Within r2SCAN, NiCoSb6 (C2/m) is found to have a conventional cell volume of 758.7 Å³ and a number of atoms in the cell of 32.
BrI (P63/mmc) was studied in rev-vdW-DF2, where its unit cell volume equals 190.7 Å³ and its number of atoms in the cell equals 4.
Cs3TlF4 (R3m) was studied in HSE06, where its unit cell volume (hexagonal axes, Z = 3) equals 656.7 Å³.
Within PBEsol, Mo2WSi2C5 (R3m) is found to have a volume of the conventional unit cell (hexagonal axes) of 349.4 Å³ and a number of formula units Z of 3.
Within LDA, CaNbO3 (R-3c) is found to have a unit cell volume (hexagonal axes) of 356.1 Å³ and a number of atoms in the cell of 30.
Within r2SCAN, CoMn2CrTa2 (C2/m) is found to have a unit-cell volume (Z = 2) of 154.8 Å³.
InCuSi2O6 (R32) was studied in r2SCAN, where its volume of the conventional unit cell (hexagonal axes) equals 262.9 Å³, its number of atoms in the cell equals 30 and its volume per atom equals 8.762 Å³.
BaMg2AgGa (I4mm) was studied in r2SCAN, where its unit cell volume (10 atoms) equals 262.7 Å³.
Within PBE, 413 MAX phase Ti4AlN3 is found to have a volume of the unit cell (16 atoms) of 182.1 Å³.
zinc-blende AlAs (F-43m) was studied in PET-MAD-S 1.6+D3(BJ) (machine-learned potential), where its conventional cell volume (8 atoms) equals 180.7 Å³ and its volume per atom equals 22.59 Å³.
Within RPBE, delta-TiH2 is found to have a conventional cell volume (Z = 4) of 88.32 Å³.
Zr3PdPt2Zn3 (P-62m) was studied in r2SCAN, where its conventional cell volume equals 156.0 Å³ and its number of formula units Z equals 1.
MgBaO2 (P3121) was studied in vdW-DF3-opt1, where its unit cell volume (12 atoms) equals 202.6 Å³ and its volume per atom equals 16.89 Å³.
ordered CdS0.2Se0.8 (R3m) was studied in LDA, where its unit cell volume (hexagonal axes, 30 atoms) equals 806.6 Å³ and its volume per atom equals 26.89 Å³.
InSn2Sb (I-42d) was studied in r2SCAN+rVV10, where its volume of the unit cell equals 563.5 Å³ and its number of atoms in the cell equals 16.
Hg4Zn2Se3Te3 (Pm) was studied in PET-OMat-S (machine-learned potential), where its cell volume (Z = 1) equals 374.9 Å³.
Within r2SCAN, GaPtSc (Pnma) is found to have a unit-cell volume (12 atoms) of 207.1 Å³.
Sr3Ba2Cl9 (Pmmn) was studied in r2SCAN+rVV10, where its unit cell volume (Z = 2) equals 777.6 Å³.
Ga3In3NAs5 (Pmm2) was studied in r2SCAN, where its volume of the conventional unit cell equals 278.1 Å³, its number of atoms in the cell equals 12 and its volume per atom equals 23.18 Å³.
Within OFR2, Ru3Pd3Ta2Si4 (I4/mmm) is found to have a unit cell volume (24 atoms) of 332.4 Å³ and a volume per atom of 13.85 Å³.
Within PBEsol, SnSi7 (R3) is found to have a unit cell volume (hexagonal axes) of 462.8 Å³, a number of formula units Z of 3 and a volume per atom of 19.28 Å³.
Within r2SCAN, Ga2MgLi2 (R-3m) is found to have a unit cell volume (hexagonal axes) of 240.2 Å³, a number of atoms in the cell of 15 and a volume per atom of 16.01 Å³.
Within r2SCAN+D3(BJ), 3R-NbSe2 is found to have a unit cell volume (hexagonal axes) of 198.4 Å³ and a number of atoms in the cell of 9.
Within MACE-MPA-0 (machine-learned potential), FeZr6Se2 (P-62m) is found to have a unit cell volume of 173.7 Å³ and a number of formula units Z of 1.
Within MACE-MPA-0 (machine-learned potential), LiAg4I5 (R-3m) is found to have a cell volume V (hexagonal axes) of 870.6 Å³, a number of formula units Z of 3 and a volume per atom of 29.02 Å³.
Within PBEsol, PdAuSnSb (P3m1) is found to have a volume of the unit cell (Z = 1) of 85.23 Å³.
Within r2SCAN, Zn4Cu3Mn (P4/mmm) (remark: doubtful: it relaxed to a cell whose proportions differ from the given one's by over 8%) is found to have a volume of the unit cell (8 atoms) of 104.2 Å³.
Within SevenNet-0 (machine-learned potential), Pb2SnTiO6 (I4mm) is found to have a cell volume V (20 atoms) of 269.0 Å³.
double perovskite ScCa2SbO6 was studied in r2SCAN, where its unit-cell volume (20 atoms) equals 243.4 Å³.
Within r2SCAN, MgSi2B2O8 (Pnma) is found to have a unit-cell volume of 508.6 Å³ and a number of formula units Z of 4.
Within rev-vdW-DF2, InAlGa4N6 (Cmmm) is found to have a unit cell volume (Z = 2) of 245.7 Å³ and a volume per atom of 10.24 Å³.
BiNaCs2Br6 (Fm-3m) was studied in SCAN, where its conventional cell volume equals 1487 Å³ and its number of atoms in the cell equals 40.